Computed values

We ran DFT-r2SCAN on Ca2Ir3PdGe4 (P-4m2) and found that its compression modulus is 135 GPa.
We ran DFT-r2SCAN on B2 Mg3 O8 Pt1 (C2/m) and found that its compression modulus is 154 GPa.
We ran SevenNet-l3i5+D3(BJ) (machine-learned potential) on YSeO3F (P-1) and found that its compression modulus is 44 GPa.
We ran DFT-r2SCAN on intermetallic YSn (Cmcm) and found that its compression modulus is 70 GPa.
When CoGa2Se4 (I-4) is calculated with DFT-r2SCAN, the compression modulus is 44 GPa.
We ran DFT-r2SCAN on hafnium titanium tin oxide (Hf3TiSn4O12) (R-3) and found that its compression modulus is 31 GPa.
When barium gallium antimonide (Ba5Ga2Sb) (I4/mcm) is calculated with DFT-r2SCAN, the compression modulus is 23 GPa.
When S1 Se1 Ta1 (P-3m1) is calculated with r²SCAN+rVV10, the compression modulus is 49 GPa.